| Compound | Symmetry | Functional | ΔEf [eV per atom] |
|---|---|---|---|
| TaGa | Cmcm | r²SCAN | -0.27 |